Computed values

Calculations on CdFeI4 (No. 82) with r2SCAN+U+rVV10 yield a mean Cd Bader volume of 22.9 Å^3, a mean Fe Bader volume of 15.9 Å^3 and a mean I Bader volume of 49.0 Å^3.
With DFT (r2SCAN), we obtain for Zr3Ti3NiAs2 (No. 189) a mean Zr Bader volume of 16.4 Å^3, a mean Ti Bader volume of 12.7 Å^3, a mean Ni Bader volume of 21.4 Å^3 and a mean As Bader volume of 24.4 Å^3.